{"compound": "ScMgIrCu", "space_group": "F-43m", "method": "DFT-r2SCAN", "electrons per atom (filled shells, Sc 3d)": 2.0, "band centre from the Fermi level (filled shells, Sc 3d) [eV]": -2.61, "electrons per atom (filled shells, Ir 5d)": 8.4, "band centre from the Fermi level (filled shells, Ir 5d) [eV]": -2.61, "electrons per atom (filled shells, Cu 3d)": 9.8, "band centre from the Fermi level (filled shells, Cu 3d) [eV]": -3.30}
{"compound": "orthorhombic Au1 Ca4 N2", "space_group": "Cmcm, No. 63", "method": "DFT-r2SCAN", "electrons per atom (filled shells, Au 5d)": 9.9, "band centre from the Fermi level (filled shells, Au 5d) [eV]": -5.05, "electrons per atom (filled shells, N 2p)": 4.8, "band centre from the Fermi level (filled shells, N 2p) [eV]": -1.86}
{"compound": "tetragonal Au1 Br7 K2", "space_group": "I4/mmm, No. 139", "method": "r²SCAN+rVV10", "electrons per atom (filled shells, K 3p)": 6.0, "band centre from the valence band top (filled shells, K 3p) [eV]": -13.18, "electrons per atom (filled shells, Au 5d)": 9.2, "band centre from the valence band top (filled shells, Au 5d) [eV]": -3.95, "electrons per atom (filled shells, Br 4p)": 5.3, "band centre from the valence band top (filled shells, Br 4p) [eV]": -1.85}
{"compound": "Li2NiCl5", "space_group": "Cmcm", "method": "r²SCAN+U+rVV10", "electrons per atom (filled shells, Ni 3d)": 8.3, "band centre from the valence band top (filled shells, Ni 3d) [eV]": -3.18, "electrons per atom (filled shells, Cl 3p)": 5.5, "band centre from the valence band top (filled shells, Cl 3p) [eV]": -1.68}
{"compound": "tetragonal Ga1 Ge4 La2 Zn3", "space_group": "P4̄m2, No. 115", "method": "DFT-r2SCAN", "electrons per atom (filled shells, Ga 4s)": 1.2, "band centre from the Fermi level (filled shells, Ga 4s) [eV]": -6.79, "electrons per atom (filled shells, Ga 4p)": 2.0, "band centre from the Fermi level (filled shells, Ga 4p) [eV]": -4.74, "electrons per atom (filled shells, Ge 4s)": 1.5, "band centre from the Fermi level (filled shells, Ge 4s) [eV]": -8.97}
{"compound": "orthorhombic Pd1 Rh1 Zn6", "space_group": "Fmmm, No. 69", "method": "DFT-r2SCAN", "electrons per atom (filled shells, Rh 4d)": 8.9, "band centre from the Fermi level (filled shells, Rh 4d) [eV]": -2.30, "electrons per atom (filled shells, Pd 4d)": 9.6, "band centre from the Fermi level (filled shells, Pd 4d) [eV]": -3.46, "electrons per atom (filled shells, Zn 3d)": 10, "band centre from the Fermi level (filled shells, Zn 3d) [eV]": -7.68}
{"compound": "LaTaIr2Al", "space_group": "I-4m2", "method": "DFT-r2SCAN", "electrons per atom (filled shells, La 5d)": 2.2, "band centre from the Fermi level (filled shells, La 5d) [eV]": -2.66, "electrons per atom (filled shells, La 4f)": 0.2, "band centre from the Fermi level (filled shells, La 4f) [eV]": -2.21, "electrons per atom (filled shells, Ta 5d)": 3.9, "band centre from the Fermi level (filled shells, Ta 5d) [eV]": -2.96}
{"compound": "rhombohedral Cu1 Ni4 Sn2 Y1", "space_group": "R3̄m, No. 166", "method": "DFT-r2SCAN", "electrons per atom (filled shells, Y 4d)": 2.1, "band centre from the Fermi level (filled shells, Y 4d) [eV]": -2.10, "electrons per atom (filled shells, Ni 3d)": 9.0, "band centre from the Fermi level (filled shells, Ni 3d) [eV]": -1.81, "electrons per atom (filled shells, Cu 3d)": 9.7, "band centre from the Fermi level (filled shells, Cu 3d) [eV]": -2.98}
{"compound": "rhombohedral Ac3 Rb4 Se8 Y1", "space_group": "R3̄m, No. 166", "method": "r²SCAN+rVV10", "electrons per atom (filled shells, Se 4p)": 4.8, "band centre from the valence band top (filled shells, Se 4p) [eV]": -1.02}
{"compound": "hexagonal Cr1 Ni5", "space_group": "P6̄2m, No. 189", "method": "DFT-r2SCAN", "electrons per atom (filled shells, Cr 3d)": 5.2, "band centre from the Fermi level (filled shells, Cr 3d) [eV]": -2.08, "electrons per atom (filled shells, Ni 3d)": 8.8, "band centre from the Fermi level (filled shells, Ni 3d) [eV]": -2.21}
{"compound": "tetragonal Ge1 Hf2 O8 Zr1", "space_group": "I4̄2m, No. 121", "method": "DFT-r2SCAN", "electrons per atom (filled shells, Ge 4p)": 0.9, "band centre from the valence band top (filled shells, Ge 4p) [eV]": -4.32, "electrons per atom (filled shells, O 2p)": 5.0, "band centre from the valence band top (filled shells, O 2p) [eV]": -2.45}
{"compound": "monoclinic Cu1 Ge13 P1 Si17", "space_group": "Pm, No. 6", "method": "DFT-r2SCAN", "electrons per atom (filled shells, Si 3p)": 2.7, "band centre from the Fermi level (filled shells, Si 3p) [eV]": -3.94, "electrons per atom (filled shells, P 3p)": 3.7, "band centre from the Fermi level (filled shells, P 3p) [eV]": -4.04}
{"compound": "tetragonal Pd1 Rh1 Ru1", "space_group": "P4/nmm, No. 129", "method": "DFT-r2SCAN", "electrons per atom (filled shells, Ru 4d)": 7.1, "band centre from the Fermi level (filled shells, Ru 4d) [eV]": -3.22, "electrons per atom (filled shells, Rh 4d)": 8.2, "band centre from the Fermi level (filled shells, Rh 4d) [eV]": -2.97, "electrons per atom (filled shells, Pd 4d)": 9.2, "band centre from the Fermi level (filled shells, Pd 4d) [eV]": -2.85}
{"compound": "hexagonal La1 Zn4 Zr1", "space_group": "P6/mmm, No. 191", "method": "DFT-r2SCAN", "electrons per atom (filled shells, La 5d)": 2.5, "band centre from the Fermi level (filled shells, La 5d) [eV]": -1.51, "electrons per atom (filled shells, La 4f)": 0.1, "band centre from the Fermi level (filled shells, La 4f) [eV]": -1.17, "electrons per atom (filled shells, Zr 4d)": 3.7, "band centre from the Fermi level (filled shells, Zr 4d) [eV]": -1.78}
{"compound": "hexagonal Ge2 Ir1 Sc3 Zn3", "space_group": "P6̄2m, No. 189", "method": "DFT-r2SCAN", "electrons per atom (filled shells, Sc 3d)": 1.9, "band centre from the Fermi level (filled shells, Sc 3d) [eV]": -2.06, "electrons per atom (filled shells, Ir 5d)": 8.4, "band centre from the Fermi level (filled shells, Ir 5d) [eV]": -2.42, "electrons per atom (filled shells, Zn 3d)": 9.9, "band centre from the Fermi level (filled shells, Zn 3d) [eV]": -7.27}
{"compound": "tetragonal Ge2 In1 Yb2", "space_group": "P4/mbm, No. 127", "method": "DFT-r2SCAN", "electrons per atom (filled shells, Yb 5d)": 1.9, "band centre from the Fermi level (filled shells, Yb 5d) [eV]": -3.40, "electrons per atom (filled shells, Yb 4f)": 13.7, "band centre from the Fermi level (filled shells, Yb 4f) [eV]": -0.31, "electrons per atom (filled shells, In 5s)": 0.9, "band centre from the Fermi level (filled shells, In 5s) [eV]": -5.78}